DFT results

| Crystal | Symmetry | System | Theory | Result |
|---|---|---|---|---|
| Ta2Si3N6 | R-3m | - | DFT-r2SCAN | cell volume per atom 10.2 Å³ per atom |
| ZrTi2InN | P4/mmm | - | DFT-r2SCAN | resistivity × MFP, worst axis 35.3 ×10⁻¹⁶ Ω m² |
| CaBiO3 | R3 | - | DFT-r2SCAN | maximum polar LO phonon wavenumber 566 cm-1 |
| Rb2CeCu3F12 | R-3m | - | r2SCAN+U | magnitude of the Cu quadrupole coupling constant 122 MHz; highest nuclear quadrupole resonance frequency of copper 61.3 MHz |
| Ce3CuSiS7 | P63 | at 300 K | DFT-r2SCAN | third- to second-order force ratio F3/F2 in percent at classical thermal displacements 17; Γ_4ph as a percentage of Γ_total for heat-carrying phonons 4; percentage contribution of tunneling to thermal conductivity 7 |
| Fe8Pt | I4/mmm | - | DFT-r2SCAN | mass per unit volume 9.67 g/cm3; ΔE vs. competing phases 11 meV/atom; atomization energy per atom 4.89 eV atom⁻¹; density of states at the Fermi energy 0.45 per eV per atom |
| ScZr3F15 | R-3c | - | DFT-HSE06 | high-frequency dielectric constant ε∞ 2.52; refractive index 1.59; birefringence 0.001; sub-bandgap reflectance 0.051; high-frequency polarizability α∞ 18.7 Å³ per formula unit |
| Cr3Rh | Pm-3m | - | RPA@r2SCAN | formation enthalpy 0.12 eV atom⁻¹ |
| PbSnSSe | R3m | +1.6% biaxial strain in the (0001) plane | PET-OMat-S (machine-learned potential) | cell volume per atom 27.8 Å³ per atom |
| ScRh4CuIn2 | P4/mmm | - | DFT-r2SCAN | resistivity × MFP, worst axis 21.9 ×10⁻¹⁶ Ω m² |
| TiNb3In2C2 | P3m1 | - | DFT-r2SCAN | calculated bandgap 0.00 eV |
| Fr2WF6 | I4/mmm | - | r2SCAN+U | formation energy relative to the convex hull 0.0 meV/atom; mass per unit volume 6.09 g/cm3 |
| Cu2PtO5 (100) | C2/c | outermost layer O, subsurface Cu | DFT-r2SCAN | perpendicular relaxation of the outermost oxygen atoms away from the slab's central plane -0.08 Å |
| Mg(OH)F | P2_12_12_1 | - | DFT-r2SCAN | formation enthalpy -2.62 eV atom⁻¹ |
| Fr2IrF6 | I4/mmm | - | DFT-HSE06 | maximum absolute local magnetic moment on Ir (atomic-sphere integration) 0.54 μB |
| Ba2Pd2Ag15 | R-3m | - | DFT-r2SCAN | average Bader volume of Ba 26.0 Å3; average Bader volume of Pd 19.6 Å3; average Bader volume of Ag 19.5 Å3 |